At the DFT (r2SCAN) level, Sr2ZnO3 in No. 15 shows a Frohlich coupling (hole) of 5.5 and a Frohlich coupling (electron) of 2.0.